Computed values

## W3MoN4 (Pmn21, #31)
GGA-PBEsol results
elastic Debye temperature: 537.7 K

## MgZnHfTiN4 (P2/m, #10)
GGA-PBEsol results
elastic Debye temperature: 602.7 K

## Li2TlGaTe4 (I-4, #82)
GGA-PBEsol results
elastic Debye temperature: 148.8 K

## Ti2Nb2C3N (Cmmm, #65)
GGA-PBEsol results
elastic Debye temperature: 839.8 K

## LuWO4 (Cmmm, #65)
GGA-PBEsol results
elastic Debye temperature: 409.2 K

## Li4SrSb2 (R-3m, #166)
GGA-PBEsol results
elastic Debye temperature: 309.6 K

## Mg2CdHgSe4 (I-42m, #121)
GGA-PBEsol results
elastic Debye temperature: 187.8 K

## FrBrCl (C2/m, #12)
GGA-PBEsol results
elastic Debye temperature: 99.25 K

## YPdAl2 (Cmcm, #63)
GGA-PBEsol results
elastic Debye temperature: 381.9 K

## TaIrCu (Cmcm, #63)
HSE06 results
elastic Debye temperature: 333.9 K

## Al4TiO8 (C2/m, #12)
SevenNet-0 (machine-learned potential) results
elastic Debye temperature: 738.5 K

## LiCdBN2 (I-4m2, #119)
HSEsol results
elastic Debye temperature: 333.9 K